First-principles data

With r2SCAN meta-GGA, we obtain for Mg<sub>2</sub>BaGe<sub>2</sub> in I4/mmm, tetragonal a g(E<sub>F</sub>) of 0.17 per eV per atom.